First-principles data

When Na2HgSiSe4 [I-42m] is calculated with PBEsol, the unit cell volume (16 atoms) is 445.0 Å³.